{"compound": "Ca4Cu3Am2O8Cl4", "space_group": "I4/mmm", "method": "r²SCAN+U+rVV10", "energy above the convex hull [meV per atom]": 36, "N(EF) [per eV per atom]": 0.21, "bare linear specific-heat coefficient γb [mJ/(mol K²)]": 10.7, "mass per unit volume [g/cc]": 5.90, "formation energy per atom including spin-orbit coupling [eV atom⁻¹]": -2.493}
{"compound": "CsRbPuCl4", "space_group": "I4mm, No. 107", "method": "r²SCAN+rVV10", "energy above the convex hull [meV per atom]": 72, "cohesive energy per atom [eV atom⁻¹]": 3.77, "N(EF) [per eV per atom]": 0.09, "bare linear specific-heat coefficient γb [mJ/(mol K²)]": 1.54, "mass per unit volume [g/cc]": 3.94, "formation energy per atom including spin-orbit coupling [eV atom⁻¹]": -2.198}
{"compound": "Li8Nd7Ge10", "space_group": "Cmmm, No. 65", "method": "r²SCAN", "energy above the convex hull [meV per atom]": 0.0, "N(EF) [per eV per atom]": 0.15, "bare linear specific-heat coefficient γb [mJ/(mol K²)]": 9.0, "mass per unit volume [g/cc]": 5.82}
{"compound": "HfTiW", "space_group": "Imma, No. 74", "method": "r²SCAN", "energy above the convex hull [meV per atom]": 115, "cohesive energy per atom [eV atom⁻¹]": 6.31, "N(EF) [per eV per atom]": 1.57, "bare linear specific-heat coefficient γb [mJ/(mol K²)]": 11.10, "mass per unit volume [g/cc]": 12.44, "formation energy per atom including spin-orbit coupling [eV atom⁻¹]": 0.024}
{"compound": "ordered Mg0.5Zn0.5Hf0.5Zr0.5", "space_group": "P4mm, No. 99", "method": "r²SCAN", "energy above the convex hull [meV per atom]": 66, "cohesive energy per atom [eV atom⁻¹]": 3.91, "N(EF) [per eV per atom]": 0.78, "bare linear specific-heat coefficient γb [mJ/(mol K²)]": 3.68, "mass per unit volume [g/cc]": 7.39, "formation energy per atom including spin-orbit coupling [eV atom⁻¹]": -0.098}
{"compound": "Nb2CuZn", "space_group": "P4/mmm", "method": "r²SCAN", "energy above the convex hull [meV per atom]": 84, "cohesive energy per atom [eV atom⁻¹]": 4.58, "N(EF) [per eV per atom]": 0.59, "bare linear specific-heat coefficient γb [mJ/(mol K²)]": 5.56, "mass per unit volume [g/cc]": 8.53}
{"compound": "NbAuGaAl", "space_group": "Pmmm, No. 47", "method": "r²SCAN", "energy above the convex hull [meV per atom]": 35, "cohesive energy per atom [eV atom⁻¹]": 4.45, "N(EF) [per eV per atom]": 0.22, "bare linear specific-heat coefficient γb [mJ/(mol K²)]": 2.08, "mass per unit volume [g/cc]": 9.94, "formation energy per atom including spin-orbit coupling [eV atom⁻¹]": -0.396}
{"compound": "Sc6Cu2Au", "space_group": "Immm, No. 71", "method": "r²SCAN", "energy above the convex hull [meV per atom]": 51, "cohesive energy per atom [eV atom⁻¹]": 4.25, "N(EF) [per eV per atom]": 0.79, "bare linear specific-heat coefficient γb [mJ/(mol K²)]": 16.65, "mass per unit volume [g/cc]": 5.44, "formation energy per atom including spin-orbit coupling [eV atom⁻¹]": -0.336}
{"compound": "Ta5Mo4Rh", "space_group": "P4/mmm, No. 123", "method": "r²SCAN", "energy above the convex hull [meV per atom]": 31, "cohesive energy per atom [eV atom⁻¹]": 7.04, "N(EF) [per eV per atom]": 0.53, "bare linear specific-heat coefficient γb [mJ/(mol K²)]": 12.5, "mass per unit volume [g/cc]": 13.99, "formation energy per atom including spin-orbit coupling [eV atom⁻¹]": -0.278}
{"compound": "NaRe2O2F6", "space_group": "C2/m, No. 12", "method": "r²SCAN", "energy above the convex hull [meV per atom]": 5, "cohesive energy per atom [eV atom⁻¹]": 4.79, "N(EF) [per eV per atom]": 0.20, "bare linear specific-heat coefficient γb [mJ/(mol K²)]": 5.3, "mass per unit volume [g/cc]": 5.96, "formation energy per atom including spin-orbit coupling [eV atom⁻¹]": -2.310}
{"compound": "Nd3PuN4", "space_group": "P2/c", "method": "r²SCAN", "remark": "4f levels left out", "energy above the convex hull [meV per atom]": 2, "N(EF) [per eV per atom]": 0.35, "bare linear specific-heat coefficient γb [mJ/(mol K²)]": 6.56, "mass per unit volume [g/cc]": 9.20, "net magnetic moment excluding 4f moments [μB per formula unit]": 0.00}
{"compound": "Pt3CuBe2", "space_group": "P4/mmm, No. 123", "method": "r²SCAN", "energy above the convex hull [meV per atom]": 0.0, "cohesive energy per atom [eV atom⁻¹]": 5.37, "N(EF) [per eV per atom]": 0.25, "bare linear specific-heat coefficient γb [mJ/(mol K²)]": 3.54, "mass per unit volume [g/cc]": 15.33, "formation energy per atom including spin-orbit coupling [eV atom⁻¹]": -0.591}
{"compound": "MoGe", "space_group": "P213", "method": "r²SCAN", "energy above the convex hull [meV per atom]": 73, "cohesive energy per atom [eV atom⁻¹]": 4.83, "N(EF) [per eV per atom]": 0.67, "bare linear specific-heat coefficient γb [mJ/(mol K²)]": 3.16, "mass per unit volume [g/cc]": 9.12}
{"compound": "ScNbFe2", "space_group": "Fm-3m", "method": "r²SCAN", "energy above the convex hull [meV per atom]": 173, "cohesive energy per atom [eV atom⁻¹]": 4.90, "N(EF) [per eV per atom]": 0.62, "bare linear specific-heat coefficient γb [mJ/(mol K²)]": 5.88, "mass per unit volume [g/cc]": 6.96}
{"compound": "Ag6Au2In", "space_group": "C2/c, No. 15", "method": "r²SCAN", "energy above the convex hull [meV per atom]": 49, "cohesive energy per atom [eV atom⁻¹]": 2.98, "N(EF) [per eV per atom]": 0.25, "bare linear specific-heat coefficient γb [mJ/(mol K²)]": 5.40, "mass per unit volume [g/cc]": 11.85, "formation energy per atom including spin-orbit coupling [eV atom⁻¹]": -0.042}
{"compound": "Cu5Ag", "space_group": "Pmmm, No. 47", "method": "r²SCAN", "energy above the convex hull [meV per atom]": 65, "cohesive energy per atom [eV atom⁻¹]": 3.66, "N(EF) [per eV per atom]": 0.28, "bare linear specific-heat coefficient γb [mJ/(mol K²)]": 4.02, "mass per unit volume [g/cc]": 9.44}